[r²SCAN+rVV10] K3AlP2 [P-1]: shortest Al–P bond length = 2.23 Å, shortest K–P bond length = 3.07 Å, NN K–K separation = 3.10 Å
[DFT-r2SCAN] Na3MnZr2Se6 [C2/m]: shortest Mn–Se bond length = 2.73 Å, shortest Zr–Se bond length = 2.73 Å, shortest Na–Se bond length = 2.96 Å
[DFT-r2SCAN] V4ZnGa3 [Pmna]: shortest V–Ga bond length = 2.65 Å, shortest V–Zn bond length = 2.66 Å
[r²SCAN+rVV10] Ca3RhBi3 [C2/m]: shortest Rh–Bi bond length = 2.67 Å, shortest Ca–Bi bond length = 3.15 Å
[DFT-r2SCAN] ZrCo3B2 [P6/mmm]: shortest Co–B bond length = 2.05 Å, shortest Zr–B bond length = 2.79 Å
[r²SCAN+rVV10] Rb3VTe2Se2 [Fmm2]: shortest V–Se bond length = 2.25 Å, shortest V–Te bond length = 2.54 Å, shortest Rb–Se bond length = 3.37 Å
[DFT-r2SCAN] Ba3MgZn8 [P3m1]: NN Zn–Zn separation = 2.62 Å, shortest Mg–Zn bond length = 2.90 Å, shortest Ba–Zn bond length = 3.26 Å
[DFT-r2SCAN] SrPd2Sn [R-3m]: shortest Pd–Sn bond length = 2.70 Å, shortest Sr–Pd bond length = 3.10 Å
[DFT-r2SCAN] Sr2NiPtIn4 [Amm2]: shortest Ni–In bond length = 2.67 Å, shortest Pt–In bond length = 2.79 Å, shortest Sr–Ni bond length = 3.05 Å, shortest Sr–Pt bond length = 3.09 Å
[r²SCAN+rVV10] C18H16ClNO [P2_1]: shortest C–H bond length = 1.08 Å, NN C–C separation = 1.34 Å, shortest C–N bond length = 1.44 Å, shortest O–N bond length = 1.44 Å, shortest C–Cl bond length = 1.74 Å
[DFT-r2SCAN] MgNi2In [P4/mmm]: shortest Mg–Ni bond length = 2.66 Å, shortest Ni–In bond length = 2.66 Å
[DFT-r2SCAN] LaMg6Sn2 [P4/mmm]: NN Sn–Sn separation = 2.86 Å, shortest Mg–Sn bond length = 2.89 Å, NN Mg–Mg separation = 3.18 Å, shortest La–Sn bond length = 3.51 Å
[r²SCAN+rVV10] KNa2In3Cl6 [C2/m]: shortest Na–Cl bond length = 2.68 Å, shortest In–Cl bond length = 2.83 Å, shortest K–Cl bond length = 3.02 Å
[r²SCAN+rVV10] RhTeCl [C2/m]: shortest Rh–Cl bond length = 2.52 Å, shortest Rh–Te bond length = 2.56 Å
[r²SCAN+U] CaFe2CmO6 [P-1]: shortest Fe–O bond length = 1.91 Å, shortest Ca–O bond length = 2.34 Å, Cm–O nearest-neighbor distance = 2.35 Å
[DFT-r2SCAN] Na4(O2)3 [Cc]: NN O–O separation = 1.39 Å, shortest Na–O bond length = 2.35 Å